Computed values

crystal	space group	method	result
niobium cobalt silicide (NbCo2Si)	Fm-3m, cubic	PBEsol	unit cell volume (Z = 4) 195.1 Å³; volume per atom 12.20 Å³
Cu3SbTe4	I-42m, tetragonal	r2SCAN+rVV10	volume of the unit cell (Z = 2) 438.9 Å³
InGaAl2Sb4	P-4m2	r2SCAN	cell volume (8 atoms) 243.9 Å³; volume per atom 30.49 Å³
Nb5Pb	Cmmm	r2SCAN+SOC	unit-cell volume 226.0 Å³; number of atoms in the cell 12
Y3ScAu4 intermetallic	P4/mmm, tetragonal	r2SCAN	cell volume 176.7 Å³; number of formula units Z 1
ZrNiZn5 intermetallic	P4/mmm, tetragonal	r2SCAN	conventional cell volume 108.9 Å³; number of formula units Z 1
Pb6STeSe4	Cm	GFN1-xTB (tight binding)	cell volume V (24 atoms) 629.7 Å³; volume per atom 26.24 Å³
lead germanide (PbGe9)	Cm, monoclinic	PBE	conventional cell volume (Z = 2) 512.2 Å³
scandium indium nitride (ScInN2)	R-3m, rhombohedral	PBEsol	unit-cell volume (hexagonal axes) 142.6 Å³; number of formula units Z 3
Zn9AlGa2 intermetallic	P-1, triclinic	r2SCAN	unit cell volume 181.4 Å³; number of atoms in the cell 12; volume per atom 15.12 Å³
Y3CuSiS7	P63, hexagonal	HSE06	cell volume 479.3 Å³; number of formula units Z 2; volume per atom 19.97 Å³
rhenium niobium tungsten selenide (ReNb2WSe8)	Pmm2, orthorhombic	r2SCAN+D3(BJ)	unit cell volume 252.1 Å³; number of formula units Z 1